{"compound": "Bi4Po2O9Br2", "space_group": "P4mm", "method": "r2SCAN+rVV10", "volume of the conventional unit cell [Å³]": 289.5, "number of atoms in the cell": 17}
{"compound": "Ag16Zn8Si7O32As", "space_group": "No. 1", "method": "r²SCAN", "volume of the conventional unit cell (Z = 1) [Å³]": 841.6, "volume per atom [Å³]": 13.15}
{"compound": "Ta2RhCu", "space_group": "P4/mmm", "method": "LDA", "volume of the conventional unit cell [Å³]": 58.48, "number of atoms in the cell": 4, "volume per atom [Å³]": 14.62}
{"compound": "BeCdGe2Bi4", "space_group": "I-4", "method": "HSE", "volume of the conventional unit cell (Z = 2) [Å³]": 498.9}